Calculated properties

## Mg2In5Bi4 (P2/m)
r2SCAN+rVV10 results
number of electrons in occupied 5s states per In atom: 1.5
In 5s-band center vs. E$_{F}$ (occupied states): -4.44 eV
number of electrons in occupied 5p states per In atom: 1.6
number of electrons in occupied 6s states per Bi atom: 1.8
Bi 6s-band center vs. E$_{F}$ (occupied states): -10.79 eV
number of electrons in occupied 6p states per Bi atom: 3.5

## Ni2VSe4 (P-42m)
r2SCAN+rVV10 results
shear modulus: 13.5 GPa
Young's modulus E: 34.6 GPa
Poisson coefficient: 0.29
ρ$_{calc}$: 5.14 g/cc
bulk modulus (K): 23.5 GPa
universal anisotropy factor A$_{U}$: 3.0

## In$_{3}$AsTeSe$_{2}$ (Cm, #8)
r2SCAN+rVV10 results
stiffness matrix element C$_{44}$: 19.6 GPa
stiffness matrix element C$_{55}$: 17.2 GPa
stiffness matrix element C$_{66}$: 11.5 GPa
stiffness matrix element C$_{15}$: -0.1 GPa
stiffness matrix element C$_{25}$: 5.5 GPa
stiffness matrix element C$_{35}$: -6.6 GPa

## thallium formate (Pnna, #52), H vacancy (VH), in equilibrium with the phases into which the crystal would decompose
r2SCAN with HSE06 band edges results
ΔH$_{f}$ (E$_{F}$ = E$_{VBM}$ + E$_{g}$/2): 0.90 eV

## Be$_{4}$Si$_{3}$CN$_{8}$ (C2, #5), -1.2% uniaxial strain along [001]
PBEsol results
remark: without LO-TO splitting
ω$_{max}$(Γ): 1034 cm^-1

## MoNi$_{3}$ (Pmmn, #59)
r2SCAN results
bare Drude plasma energy: 3.89 eV
lowest principal unscreened plasma frequency: 2.37 eV
energy of the lowest plasmon mode: 9.83 eV
solar absorptivity of the opaque material: 35 %
daylight transmission at 10 nm thickness: 8 %
width of the hyperbolic region: 0.00 eV

## NbSbO4 (Pna21), W on Nb's site
DD-RSH-CAM results
E(+1/0) - E$_{VBM}$: 3.02 eV
E$_{CBM}$ - E(+1/0): 1.28 eV
E(0/−1) - E$_{VBM}$: 3.58 eV
E$_{CBM}$ - E(0/−1): 0.72 eV

## CuInW$_{2}$O$_{8}$ (C2/c, #15)
r2SCAN results
static ε$_{r}$: 17.9

## TiFeCoGe (F-43m)
r2SCAN results
Ti 3d partial density of states at the Fermi level per eV per Ti atom: 0.23
Fe 3d partial density of states at the Fermi level per eV per Fe atom: 0.33
Co 3d partial density of states at the Fermi level per eV per Co atom: 0.31
Ge 4s partial density of states at the Fermi level per eV per Ge atom: 0.009
Ge 4p partial density of states at the Fermi level per eV per Ge atom: 0.12

## VFeNiGa (F-43m)
r2SCAN results
average V Bader charge: 0.99 e
average Fe Bader charge: -0.31 e
average Ni Bader charge: -0.63 e
average Ga Bader charge: -0.05 e

## amorphous (Ti$_{0.61}$Zr$_{0.39}$)O$_{2}$
r2SCAN+rVV10 results
remark: a learned potential made the glass
electronic dielectric constant: 5.21
static dielectric constant (electronic + ionic): 28.4

## CoNi$_{2}$Zn (P4/mmm, #123)
PBEsol results
enthalpy of formation: -0.10 eV per atom